Calculated properties

| Crystal | Space group | Method | Mean longitudinal polar phonon [meV] |
|---|---|---|---|
| rhombohedral SnP₂S₆ | R3 | r2SCAN+rVV10 and r2SCAN | 30 |
| monoclinic NbRhCa₂O₆ | P2₁/c | r²SCAN | 75 |
| tetragonal Pd₂Y₂O₅ | P4₂/m | r²SCAN | 45 |
| trigonal ZnMgTe₂ | P3m1 | r2SCAN+rVV10 and r2SCAN | 29 |
| orthorhombic rubidium chromate (Rb₂CrO₄) | Pnma | r²SCAN | 27 |
| half-Heusler lithium zinc arsenide | F4̄3m | r²SCAN | 33 |
| LiCdBO3 | P-6 | r²SCAN | 66 |
| orthorhombic Ti₂NdLiO₆ | Pmc2₁ | r²SCAN | 85 |
| monoclinic BaLiB₃S₆ | Cc | r²SCAN | 29 |
| orthorhombic PtCaO₃ | Cmcm | r²SCAN | 58 |
| defect chalcopyrite cadmium indium telluride | - | r2SCAN+rVV10 and r2SCAN | 19 |
| hexagonal GeSi | P6̄m2 | r²SCAN | 41 |